Simulation summary

Formula; Space group; Theory; Result
ordered Hf0.5Zr0.5Ga3; No. 123; r²SCAN; "unscreened plasma energy of free electrons 7.68 eV; lowest plasmon 15.17 eV; plasmonic quality −ε1/ε2 at 633 nm 0.49; sunlight absorbed by an opaque piece 29 %; daylight through a 10 nm film 24 %; width of hyperbolic range 0.00 eV"
Nb2GeSiSb2; No. 115; r²SCAN; "unscreened plasma energy of free electrons 2.30 eV; least unscreened plasma energy over polarisations 2.20 eV; lowest plasmon 18.98 eV; sunlight absorbed by an opaque piece 52 %; daylight through a 10 nm film 19 %; width of hyperbolic range 0.00 eV"
CaAuSi; P63/mmc; r²SCAN; "unscreened plasma energy of free electrons 5.21 eV; least unscreened plasma energy over polarisations 3.32 eV; lowest plasmon 3.41 eV; width of clear window above plasmon 0.00 eV; plasmonic quality −ε1/ε2 at 633 nm 0.77; sunlight absorbed by an opaque piece 42 %"
Sr2Ag4GaSn3; No. 115; r²SCAN; "unscreened plasma energy of free electrons 5.24 eV; least unscreened plasma energy over polarisations 4.59 eV; lowest plasmon 11.45 eV; plasmonic quality −ε1/ε2 at 633 nm 1.1; sunlight absorbed by an opaque piece 34 %; daylight through a 10 nm film 50 %"
Ir4AgB3; Pmmm; r²SCAN; "unscreened plasma energy of free electrons 5.33 eV; least unscreened plasma energy over polarisations 2.35 eV; sunlight absorbed by an opaque piece 44 %; daylight through a 10 nm film 30 %; width of hyperbolic range 0.00 eV; mean interband ε2 from 800 to 2500 nm 26"
SrY2Ag; No. 99; r²SCAN; "unscreened plasma energy of free electrons 2.48 eV; least unscreened plasma energy over polarisations 1.11 eV; lowest plasmon 10.86 eV; plasmonic quality −ε1/ε2 at 633 nm 0.14; sunlight absorbed by an opaque piece 45 %; daylight through a 10 nm film 32 %"
Sc3ZrZn4; P4/mmm; r²SCAN; "unscreened plasma energy of free electrons 3.47 eV; least unscreened plasma energy over polarisations 2.75 eV; lowest plasmon 13.80 eV; sunlight absorbed by an opaque piece 48 %; daylight through a 10 nm film 25 %; width of hyperbolic range 0.00 eV"
V4C3; R-3m; r²SCAN; "unscreened plasma energy of free electrons 3.22 eV; least unscreened plasma energy over polarisations 2.39 eV; lowest plasmon 12.75 eV; plasmonic quality −ε1/ε2 at 633 nm 0.00; sunlight absorbed by an opaque piece 40 %; daylight through a 10 nm film 19 %"
CaRh2GaSn; No. 129; r²SCAN; "unscreened plasma energy of free electrons 4.09 eV; least unscreened plasma energy over polarisations 3.18 eV; lowest plasmon 12.46 eV; plasmonic quality −ε1/ε2 at 633 nm 0.19; sunlight absorbed by an opaque piece 38 %; daylight through a 10 nm film 29 %"
ScMg2In5; No. 139; r²SCAN; "unscreened plasma energy of free electrons 6.72 eV; least unscreened plasma energy over polarisations 6.39 eV; lowest plasmon 11.67 eV; plasmonic quality −ε1/ε2 at 633 nm 1.0; sunlight absorbed by an opaque piece 21 %; daylight through a 10 nm film 17 %"
PrPt; No. 63; r²SCAN; "unscreened plasma energy of free electrons 5.26 eV; least unscreened plasma energy over polarisations 4.22 eV; lowest plasmon 11.93 eV; sunlight absorbed by an opaque piece 46 %; daylight through a 10 nm film 27 %; width of hyperbolic range 0.00 eV"
Ba2Au4Zn3In; P-4m2; r²SCAN; "unscreened plasma energy of free electrons 4.16 eV; least unscreened plasma energy over polarisations 3.24 eV; lowest plasmon 7.89 eV; plasmonic quality −ε1/ε2 at 633 nm 0.53; sunlight absorbed by an opaque piece 32 %; daylight through a 10 nm film 27 %"
YAu5Al2; Immm; r²SCAN; "unscreened plasma energy of free electrons 5.23 eV; least unscreened plasma energy over polarisations 4.34 eV; lowest plasmon 10.63 eV; plasmonic quality −ε1/ε2 at 633 nm 0.97; sunlight absorbed by an opaque piece 31 %; daylight through a 10 nm film 32 %"
Sr2Ag3In4Ge; No. 115; r²SCAN; "unscreened plasma energy of free electrons 4.75 eV; least unscreened plasma energy over polarisations 3.40 eV; lowest plasmon 10.91 eV; plasmonic quality −ε1/ε2 at 633 nm 0.68; sunlight absorbed by an opaque piece 34 %; daylight through a 10 nm film 32 %"
Zr3TiAs2P2; No. 156; r²SCAN; "unscreened plasma energy of free electrons 2.77 eV; least unscreened plasma energy over polarisations 2.03 eV; lowest plasmon 18.90 eV; sunlight absorbed by an opaque piece 46 %; daylight through a 10 nm film 26 %; width of hyperbolic range 0.00 eV"
TmNi2Ge2; No. 139; r²SCAN; "unscreened plasma energy of free electrons 5.06 eV; least unscreened plasma energy over polarisations 4.54 eV; sunlight absorbed by an opaque piece 44 %; daylight through a 10 nm film 41 %; mean interband ε2 from 800 to 2500 nm 24"
PtHg2; No. 123; r²SCAN; "unscreened plasma energy of free electrons 6.47 eV; least unscreened plasma energy over polarisations 5.57 eV; plasmonic quality −ε1/ε2 at 633 nm 0.35; sunlight absorbed by an opaque piece 37 %; daylight through a 10 nm film 42 %; width of hyperbolic range 0.14 eV"
La4Bi2PTe; P2/m; r²SCAN+rVV10; "unscreened plasma energy of free electrons 2.97 eV; least unscreened plasma energy over polarisations 2.89 eV; lowest plasmon 0.82 eV; width of clear window above plasmon 0.01 eV; sunlight absorbed by an opaque piece 65 %; daylight through a 10 nm film 42 %"
Nb5Ge; No. 65; r²SCAN; "unscreened plasma energy of free electrons 3.75 eV; least unscreened plasma energy over polarisations 3.29 eV; lowest plasmon 20.98 eV; plasmonic quality −ε1/ε2 at 633 nm 0.22; sunlight absorbed by an opaque piece 37 %; daylight through a 10 nm film 19 %"
ErIr2Si2; No. 139; r²SCAN; "unscreened plasma energy of free electrons 4.54 eV; least unscreened plasma energy over polarisations 3.94 eV; lowest plasmon 18.51 eV; sunlight absorbed by an opaque piece 47 %; daylight through a 10 nm film 32 %; width of hyperbolic range 0.00 eV"
NiCu2Au4; No. 139; r²SCAN; "unscreened plasma energy of free electrons 5.57 eV; least unscreened plasma energy over polarisations 5.29 eV; plasmonic quality −ε1/ε2 at 633 nm 0.40; sunlight absorbed by an opaque piece 33 %; daylight through a 10 nm film 24 %; width of hyperbolic range 0.00 eV"
Ru3Ga2Al; No. 65; r²SCAN; "unscreened plasma energy of free electrons 7.04 eV; least unscreened plasma energy over polarisations 6.76 eV; lowest plasmon 2.04 eV; width of clear window above plasmon 0.00 eV; plasmonic quality −ε1/ε2 at 633 nm 0.45; sunlight absorbed by an opaque piece 34 %"
Ag2ZnGa5; C2/m; r²SCAN; "unscreened plasma energy of free electrons 8.29 eV; least unscreened plasma energy over polarisations 7.66 eV; lowest plasmon 12.72 eV; plasmonic quality −ε1/ε2 at 633 nm 1.2; sunlight absorbed by an opaque piece 17 %; daylight through a 10 nm film 12 %"
Zr5GaSb2; No. 140; r²SCAN; "unscreened plasma energy of free electrons 2.82 eV; least unscreened plasma energy over polarisations 1.97 eV; lowest plasmon 17.23 eV; sunlight absorbed by an opaque piece 47 %; daylight through a 10 nm film 33 %; width of hyperbolic range 0.00 eV"
ThMgZn4; P6/mmm; r²SCAN; "unscreened plasma energy of free electrons 4.30 eV; least unscreened plasma energy over polarisations 4.19 eV; lowest plasmon 13.37 eV; plasmonic quality −ε1/ε2 at 633 nm 0.17; sunlight absorbed by an opaque piece 37 %; daylight through a 10 nm film 20 %"
CaIn2Ga; I4/mmm; r²SCAN; "unscreened plasma energy of free electrons 6.20 eV; least unscreened plasma energy over polarisations 5.20 eV; lowest plasmon 11.85 eV; plasmonic quality −ε1/ε2 at 633 nm 1.1; sunlight absorbed by an opaque piece 22 %; daylight through a 10 nm film 19 %"
Cu5AgAl6; No. 10; r²SCAN; "unscreened plasma energy of free electrons 5.93 eV; least unscreened plasma energy over polarisations 5.63 eV; lowest plasmon 16.39 eV; plasmonic quality −ε1/ε2 at 633 nm 0.33; sunlight absorbed by an opaque piece 28 %; daylight through a 10 nm film 10 %"
Co2RuGaC; No. 123; r²SCAN; "unscreened plasma energy of free electrons 2.50 eV; least unscreened plasma energy over polarisations 2.11 eV; lowest plasmon 16.77 eV; sunlight absorbed by an opaque piece 47 %; daylight through a 10 nm film 23 %; width of hyperbolic range 0.00 eV"
CaLa2CBi; P4/mmm; r²SCAN+rVV10; "unscreened plasma energy of free electrons 3.06 eV; least unscreened plasma energy over polarisations 2.89 eV; lowest plasmon 7.62 eV; sunlight absorbed by an opaque piece 61 %; daylight through a 10 nm film 44 %; width of hyperbolic range 0.00 eV"
Ba3Cu4P4; No. 164; r²SCAN; "unscreened plasma energy of free electrons 2.51 eV; least unscreened plasma energy over polarisations 0.23 eV; lowest plasmon 12.04 eV; sunlight absorbed by an opaque piece 62 %; daylight through a 10 nm film 50 %; width of hyperbolic range 0.20 eV"
Pt3B; No. 182; r²SCAN; "unscreened plasma energy of free electrons 5.46 eV; least unscreened plasma energy over polarisations 5.03 eV; lowest plasmon 22.02 eV; plasmonic quality −ε1/ε2 at 633 nm 0.30; sunlight absorbed by an opaque piece 36 %; daylight through a 10 nm film 26 %"
Sr2RhCu; No. 160; r²SCAN+rVV10; "unscreened plasma energy of free electrons 2.45 eV; least unscreened plasma energy over polarisations 2.25 eV; lowest plasmon 8.69 eV; plasmonic quality −ε1/ε2 at 633 nm 0.01; sunlight absorbed by an opaque piece 48 %; daylight through a 10 nm film 37 %"